Computed values

Task: estimate the r²SCAN result for trigonal BiNi8Sc3 [P3m1].
Answer: nearest neighbours (Ni–Ni) 2.37 Å, nearest neighbours (Sc–Ni) 2.78 Å and nearest neighbours (Ni–Bi) 2.85 Å